Within LAK, spinel FeCr2S4 (Fd-3m) is found to have a volume of the unit cell (56 atoms) of 1044 Å³.
hexagonal WRbF7 (P63mc) was studied in DFT-PBE, where its volume of the unit cell equals 503.3 Å³ and its number of formula units Z equals 2.